Formula, Space group, System, Method, Electronic specific heat coefficient [mJ/(mol K²)], experiment
CaLaIrCo, Amm2, -, PBEsol+DMFT, 26.364, -
Ti2CP, P63/mmc, -, PBEsol+DMFT, 6.972, -
C40 TiSi2, -, -, PBEsol+DMFT, 3.171, "TiSi2 (face-centred orthorhombic, Fddd): Sommerfeld coefficient = 3.36 mJ/(mol K²) (single crystal, low-temperature heat capacity)"
PdV2Te6, C2/m, -, PBEsol+DMFT, 52.704, -
MoCo2, -, "(001) film, about 8 Å thick ({0001} on the underlying hexagonal axes)", PBEsol+DMFT, 13.461, -
SrCoZnGa2, P4/mmm, -, PBEsol+DMFT, 11.660, -
Gd2NiAl4Si2, I4/mmm, -, PBEsol+DMFT, 6.660, -
Ca4Fe4P4CN3, I4mm, -, PBEsol+DMFT, 15.33, -
Co2InAg3Cu4, Amm2, -, PBEsol+DMFT, 96.14, -
Co3Ag3Cu, Cm, -, PBEsol+DMFT, 159.95, -
TaNb4Fe, C2/m, -, PBEsol+DMFT, 13.644, -
MgTaRh2, I4/mmm, "(100) surface, 4.2 Å film", PBEsol+DMFT, 7.336, -